DFT results

With r²SCAN with HSE06 band edges, we obtain for Sn_As in ZnAs (zinc monoarsenide) in Pbca (in the growth limit that most favours this defect) a midgap formation energy of 1.10 eV.
Calculations on a neutral Y vacancy (3-fold site) in Y10Ga3As3 in P-62m (32-atom cell, from the pure elements) with r²SCAN+D3(BJ) yield a ΔE_f of 2.62 eV.
Calculations on Lu2Mo2C3 in C2/m with r²SCAN yield an ε′(633 nm) of 4.9 and an ε_2 at 633 nm of 15.
With r²SCAN, we obtain for Pd6Ga2P in P-62m a mean ε2 over 800–2500 nm (interband only, no Drude term) of 25.
Calculations on Sn2Se3 (tin sesquiselenide) in R-3m with HSE06 yield a D(E) averaged from about 0.2 eV below to about 0.2 eV above E_F of 0.279 states/eV per atom.
Calculations on interstitial Be in Cd4BeSe5 in I-4 with HSE06 (remark: further charges may be stable) yield a charge-state transition level (+2/+1) referenced to the VBM of 1.89 eV, a charge-state transition level (+2/+1) under the CBM of 0.08 eV, a charge-state transition level (+1/0) referenced to the VBM of 1.95 eV and a charge-state transition level (+1/0) under the CBM of 0.02 eV.
With r²SCAN, we obtain for Mg4MnNb3N8 in R-3m a bare Drude plasma energy of 3.68 eV, a smallest principal Drude plasma energy ħω_p of 2.59 eV, a lowest plasmon energy of 1.54 eV, a width of the transparent region above the plasmon frequency of 0.00 eV, a solar energy absorption of an opaque layer of 63 % and a visible light transmittance of a 10 nm film of 66 %.
Calculations on C6H9IO4 in P212121 with r²SCAN+rVV10 yield a main component V_zz of the EFG tensor at I of 108 ×10²¹ V/m², an I quadrupolar asymmetry parameter η_Q of 0.03, an I quadrupolar coupling constant C_Q (absolute value) of 1788 MHz and a highest zero-field quadrupole resonance frequency of the I nuclei of 536 MHz.
With HSE06, we obtain for NiPdF6 in R-3 a largest sphere-integrated Ni moment magnitude of 1.75 μB.
Calculations on Ga_Al–Ca_Al in sapphire (aluminum oxide) with r²SCAN yield a binding energy E_b (energy cost of separating the pair) for (Ca_Al–Ga_Al)^•• formed from Ca_Al^•• + Ga_Al^× of 0.04 eV, a binding energy E_b (energy cost of separating the pair) for (Ca_Al–Ga_Al)^• formed from Ca_Al^• + Ga_Al^× of 0.04 eV, a binding energy E_b (energy cost of separating the pair) for (Ca_Al–Ga_Al)^× formed from Ca_Al^× + Ga_Al^× of 0.04 eV and a binding energy E_b (energy cost of separating the pair) for (Ca_Al–Ga_Al)′ formed from Ca_Al′ + Ga_Al^× of 0.01 eV.
Calculations on Ca3Rh8B6 in Fmmm with r²SCAN yield a shortest Rh–B distance of 2.11 angstrom, a shortest Ca–B distance of 2.94 angstrom and a NN Ca–Ca separation of 3.10 angstrom.
With r²SCAN, we obtain for Ga2SnF8 in P-3m1 (remark: has imaginary modes) a most negative vibrational frequency of the lattice of -61 cm^-1, a maximum phonon frequency of 667 cm^-1 and a highest zone-centre LO frequency of 659 cm^-1.
With r²SCAN, we obtain for AcMgSi in P4/nmm a theoretical density of 5.84 g/cc, an E_compound − E_competing phases of 11 meV per atom, an atomization energy per atom of 3.80 eV per atom and a density of states at the Fermi energy of 0.28 per eV per atom.
With r²SCAN, we obtain for Na3AgSe2 in Ibam a computed direct band gap of 2.69 eV.
With r²SCAN+rVV10, we obtain for C26H22Bi2Br6S4 in P-1 a shortest C–H distance of 1.08 angstrom, a NN C–C separation of 1.21 angstrom, a shortest C–S distance of 1.76 angstrom and a shortest Bi–Br distance of 2.70 angstrom.
With r²SCAN, we obtain for a (011)-oriented UPtGe surface in Imm2 (Ge termination above U) a work function of 4.11 eV.
With PBEsol, we obtain for Hf2OsAl3 in P63/mmc a computed VBM–CBM gap of 0.00 eV.
With r²SCAN + spin-orbit coupling, we obtain for K6Ge2O7 in P21/c a r2SCAN band gap with spin-orbit coupling of 3.86 eV.
With r²SCAN, we obtain for BaZrWN4 in P21/m an energy above the convex hull of 52 meV per atom, an atomization energy per atom of 6.12 eV per atom, a theoretical density of 6.51 g/cc and a formation energy with SOC of -1.136 eV per atom.
Calculations on NaRhSe2 in R-3m with SCAN yield a computed VBM–CBM gap of 0.99 eV.
Calculations on MgHf2In5 in Pbam with r²SCAN yield a ΔH_f of -0.18 eV per atom.
With r²SCAN+rVV10, we obtain for Ti(IO3)4 in P-1 (at 300 K) an upper cut-off frequency enclosing 50% of the integrated spectral thermal conductivity κ(ω) of 52 cm^-1 and an upper cut-off frequency enclosing 90% of the integrated spectral thermal conductivity κ(ω) of 317 cm^-1.
Calculations on Co(IO3)2 in P21 with r²SCAN yield a B/G of 1.75, a longitudinal sound velocity of 3.59 km/s, a transverse speed of sound of 2.05 km/s, a mean sound speed of 2.28 km/s, a Debye temperature of 276 K and an amorphous limit of the lattice thermal conductivity of 0.71 W/(m·K).
Calculations on Cu2GeTeS2 in Imm2 with r²SCAN yield a shortest Ge–S distance of 2.25 angstrom, a shortest Cu–S distance of 2.30 angstrom and a shortest Cu–Te distance of 2.61 angstrom.